Simulation summary

compound & symmetry & functional & result \\
\hline
Y₃Pt₃In₂Sn & Amm2 & r2SCAN & bare Drude plasma energy 3.81 eV; smallest eigenvalue of the unscreened plasma frequency tensor 2.53 eV; ħω of the lowest plasmon 13.83 eV; solar absorptance α_s (opaque) 48 %; light transmittance τ_v of a 10 nm layer 24 %; bandwidth of hyperbolic dispersion 0.00 eV \\
CrNiB & C2/m & r2SCAN & bare Drude plasma energy 2.31 eV; smallest eigenvalue of the unscreened plasma frequency tensor 1.49 eV; ħω of the lowest plasmon 22.84 eV; plasmonic quality factor −ε_1/ε_2 at 633 nm 0.08; solar absorptance α_s (opaque) 40 %; light transmittance τ_v of a 10 nm layer 18 % \\
HfZr₃O & Pm3̄m & r2SCAN & bare Drude plasma energy 4.62 eV; ħω of the lowest plasmon 8.87 eV; solar absorptance α_s (opaque) 40 %; light transmittance τ_v of a 10 nm layer 15 %; ⟨ε_2^inter⟩ (800–2500 nm) 31 \\
antiperovskite Mn₃RhN & Pm3̄m & r2SCAN & bare Drude plasma energy 3.38 eV; ħω of the lowest plasmon 18.39 eV; solar absorptance α_s (opaque) 43 %; light transmittance τ_v of a 10 nm layer 24 %; ⟨ε_2^inter⟩ (800–2500 nm) 35 \\
LuCd₃ & Cmcm & r2SCAN & bare Drude plasma energy 5.08 eV; smallest eigenvalue of the unscreened plasma frequency tensor 4.23 eV; ħω of the lowest plasmon 10.50 eV; plasmonic quality factor −ε_1/ε_2 at 633 nm 0.46; solar absorptance α_s (opaque) 35 %; light transmittance τ_v of a 10 nm layer 26 % \\
MoRh₂Cu & Pmmn & r2SCAN & bare Drude plasma energy 4.31 eV; smallest eigenvalue of the unscreened plasma frequency tensor 3.23 eV; ħω of the lowest plasmon 9.51 eV; solar absorptance α_s (opaque) 36 %; light transmittance τ_v of a 10 nm layer 10 %; bandwidth of hyperbolic dispersion 0.00 eV \\
Ni8Si & I4/mmm & r2SCAN & bare Drude plasma energy 5.49 eV; smallest eigenvalue of the unscreened plasma frequency tensor 5.38 eV; plasmonic quality factor −ε_1/ε_2 at 633 nm 0.53; solar absorptance α_s (opaque) 30 %; light transmittance τ_v of a 10 nm layer 21 %; ⟨ε_2^inter⟩ (800–2500 nm) 45 \\
CaAg₅Al₇ & Imm2 & r2SCAN & bare Drude plasma energy 4.83 eV; smallest eigenvalue of the unscreened plasma frequency tensor 4.55 eV; ħω of the lowest plasmon 12.61 eV; plasmonic quality factor −ε_1/ε_2 at 633 nm 0.26; solar absorptance α_s (opaque) 32 %; light transmittance τ_v of a 10 nm layer 14 % \\
Mg₂PdSi₂ & P4/mbm & r2SCAN & bare Drude plasma energy 4.42 eV; smallest eigenvalue of the unscreened plasma frequency tensor 3.82 eV; ħω of the lowest plasmon 15.62 eV; solar absorptance α_s (opaque) 48 %; light transmittance τ_v of a 10 nm layer 16 %; bandwidth of hyperbolic dispersion 0.39 eV \\
TiTa₂Mo & P4/mmm & r2SCAN & bare Drude plasma energy 5.27 eV; smallest eigenvalue of the unscreened plasma frequency tensor 4.07 eV; ħω of the lowest plasmon 14.47 eV; plasmonic quality factor −ε_1/ε_2 at 633 nm 0.13; solar absorptance α_s (opaque) 37 %; light transmittance τ_v of a 10 nm layer 26 % \\
CaNiCuSi2 & I-4m2 & r2SCAN & bare Drude plasma energy 5.62 eV; smallest eigenvalue of the unscreened plasma frequency tensor 5.42 eV; ħω of the lowest plasmon 15.78 eV; plasmonic quality factor −ε_1/ε_2 at 633 nm 0.39; solar absorptance α_s (opaque) 40 %; light transmittance τ_v of a 10 nm layer 48 % \\
LaPd₆Cu₆ & Immm & r2SCAN & bare Drude plasma energy 4.01 eV; smallest eigenvalue of the unscreened plasma frequency tensor 3.64 eV; ħω of the lowest plasmon 7.96 eV; plasmonic quality factor −ε_1/ε_2 at 633 nm 0.24; solar absorptance α_s (opaque) 39 %; light transmittance τ_v of a 10 nm layer 26 % \\
TiTa6Rh & Amm2 & r2SCAN & bare Drude plasma energy 5.85 eV; smallest eigenvalue of the unscreened plasma frequency tensor 5.68 eV; ħω of the lowest plasmon 21.59 eV; plasmonic quality factor −ε_1/ε_2 at 633 nm 0.27; solar absorptance α_s (opaque) 35 %; light transmittance τ_v of a 10 nm layer 21 % \\
SrIrPd₂Al₄ & R3̄m & r2SCAN & bare Drude plasma energy 4.49 eV; smallest eigenvalue of the unscreened plasma frequency tensor 2.83 eV; ħω of the lowest plasmon 15.68 eV; plasmonic quality factor −ε_1/ε_2 at 633 nm 0.53; solar absorptance α_s (opaque) 45 %; light transmittance τ_v of a 10 nm layer 40 % \\
Pt2PdAl & P4/mbm & r2SCAN & bare Drude plasma energy 4.25 eV; smallest eigenvalue of the unscreened plasma frequency tensor 4.06 eV; ħω of the lowest plasmon 19.23 eV; solar absorptance α_s (opaque) 40 %; light transmittance τ_v of a 10 nm layer 19 %; bandwidth of hyperbolic dispersion 0.00 eV \\
Ac2Rh & R-3m & r2SCAN+rVV10 & bare Drude plasma energy 3.64 eV; smallest eigenvalue of the unscreened plasma frequency tensor 3.26 eV; ħω of the lowest plasmon 10.95 eV; plasmonic quality factor −ε_1/ε_2 at 633 nm 0.04; solar absorptance α_s (opaque) 46 %; light transmittance τ_v of a 10 nm layer 29 % \\
Pr₃Pt₄ & R3̄ & r2SCAN & bare Drude plasma energy 2.60 eV; smallest eigenvalue of the unscreened plasma frequency tensor 2.24 eV; ħω of the lowest plasmon 11.76 eV; solar absorptance α_s (opaque) 45 %; light transmittance τ_v of a 10 nm layer 24 %; bandwidth of hyperbolic dispersion 0.00 eV \\
YVB₄ & P6/mmm & r2SCAN & bare Drude plasma energy 4.00 eV; smallest eigenvalue of the unscreened plasma frequency tensor 2.80 eV; ħω of the lowest plasmon 20.36 eV; solar absorptance α_s (opaque) 44 %; light transmittance τ_v of a 10 nm layer 23 %; bandwidth of hyperbolic dispersion 0.00 eV \\
Hf₄CuC₂ & Cmcm & r2SCAN & bare Drude plasma energy 2.88 eV; smallest eigenvalue of the unscreened plasma frequency tensor 2.17 eV; ħω of the lowest plasmon 19.04 eV; solar absorptance α_s (opaque) 50 %; light transmittance τ_v of a 10 nm layer 37 %; bandwidth of hyperbolic dispersion 0.00 eV \\
Ag₅SbO₄ & C2/m & r2SCAN & bare Drude plasma energy 2.93 eV; smallest eigenvalue of the unscreened plasma frequency tensor 1.70 eV; ħω of the lowest plasmon 11.50 eV; interband absorption edge 0.97 eV; solar absorptance α_s (opaque) 67 %; light transmittance τ_v of a 10 nm layer 61 % \\
ThInH & Cmcm & r2SCAN & bare Drude plasma energy 2.78 eV; smallest eigenvalue of the unscreened plasma frequency tensor 2.33 eV; ħω of the lowest plasmon 13.26 eV; plasmonic quality factor −ε_1/ε_2 at 633 nm 0.01; solar absorptance α_s (opaque) 43 %; light transmittance τ_v of a 10 nm layer 22 % \\
PuZrB₄ & P6/mmm & r2SCAN & bare Drude plasma energy 3.22 eV; ħω of the lowest plasmon 18.50 eV; solar absorptance α_s (opaque) 48 %; light transmittance τ_v of a 10 nm layer 25 %; ⟨ε_2^inter⟩ (800–2500 nm) 27 \\
TaPtSe₅ & Cmcm & r2SCAN+rVV10 & bare Drude plasma energy 2.83 eV; smallest eigenvalue of the unscreened plasma frequency tensor 0.53 eV; ħω of the lowest plasmon 9.37 eV; solar absorptance α_s (opaque) 56 %; light transmittance τ_v of a 10 nm layer 36 %; bandwidth of hyperbolic dispersion 0.42 eV \\
HfZrPd4Al2 & P-6m2 & r2SCAN & bare Drude plasma energy 4.55 eV; smallest eigenvalue of the unscreened plasma frequency tensor 3.45 eV; ħω of the lowest plasmon 13.89 eV; solar absorptance α_s (opaque) 48 %; light transmittance τ_v of a 10 nm layer 33 %; bandwidth of hyperbolic dispersion 0.00 eV \\